Simulation summary

r2SCAN run on InS [Pnnm, #58] finished: Grüneisen constant γ at room temperature = 0.278, constant-pressure heat capacity (Cp) at room temperature = 46.36 J/(mol K), absolute entropy at 298.15 K = 69.32 J/(mol K) [measured: heat capacity = 48.1 J/(mol K) (298 K), standard entropy = 67 J/(mol K) (298.15 K)]